orthorhombic Sc4SbTe3 (Pmm2, No. 25) / HISS / calculated band gap 0.0 eV
triclinic C12H12CdN12 (P-1, No. 2), mobile electrons / HSE06+SOC / Seebeck coefficient at 300 K (doping 1e+18 per cm³) -651 μV/K / Seebeck coefficient at 300 K (doping 1e+19 per cm³) -453 μV/K / Seebeck coefficient at 300 K (doping 1e+20 per cm³) -258 μV/K / Seebeck coefficient at 300 K (doping 1e+21 per cm³) -78 μV/K
KCl(100)/Gd2Ti2O7(100) junction / r²SCAN+rVV10 with HSE06 band edges (remark: 4f levels left out) / valence offset (film less substrate) -0.705 eV / conduction offset (film less substrate) 1.40 eV
tetragonal ScRu2Sn (P4/mmm, No. 123) / DFT-r2SCAN / states at the Fermi level per eV per atom of its element (Sc 3d) 0.21 / states at the Fermi level per eV per atom of its element (Ru 4d) 0.61 / states at the Fermi level per eV per atom of its element (Sn 5s) 0.008 / states at the Fermi level per eV per atom of its element (Sn 5p) 0.16
trigonal LaRhIrO6 (P-31c, No. 163) / DFT-r2SCAN / bulk modulus 149 GPa
orthorhombic La2FeB10 (Pbam, No. 55) / DFT-r2SCAN / shear modulus 160 GPa / Young's modulus 371 GPa / Poisson ratio 0.16 / density 5.37 g/cm³ / hydrostatic bulk modulus 183 GPa / universal anisotropy index 0.21
tetragonal HfRh2Ir (P4/mmm, No. 123) / DFT-r2SCAN / electrons per atom (filled shells, Hf 5d) 2.9 / band centre from the Fermi level (filled shells, Hf 5d) -3.02 eV / electrons per atom (filled shells, Rh 4d) 8.2 / band centre from the Fermi level (filled shells, Rh 4d) -2.69 eV / electrons per atom (filled shells, Ir 5d) 7.9 / band centre from the Fermi level (filled shells, Ir 5d) -2.87 eV
trigonal Li2CeN2 (P-3m1, No. 164) / DFT-r2SCAN / vibrational free energy (50 K) 62 meV/atom / vibrational free energy (100 K) 61 meV/atom / vibrational free energy (200 K) 53 meV/atom / vibrational free energy (298 K) 37 meV/atom / vibrational free energy (600 K) -48 meV/atom / vibrational free energy (1000 K) -218 meV/atom
orthorhombic CaRu2P2 (Fmmm, No. 69) / HSE12s / calculated band gap 0.0 eV
a-Al13.2Sn11.7In7.5Ga5.3O62.3 / r²SCAN+rVV10 (remark: a learned potential made the glass; this method failed its lab check; its conductivities tend to be low) / Allen-Feldman thermal conductivity (600 K) 0.948 W/(m K)
orthorhombic Hf3AgC (Cmcm, No. 63) / DFT-r2SCAN / resistivity times mean free path along worst axis 29.7 ×10⁻¹⁶ Ω m²
monoclinic Sc8Fe2Pd (C2/m, No. 12) / DFT-r2SCAN / net moment 0.0 μB/atom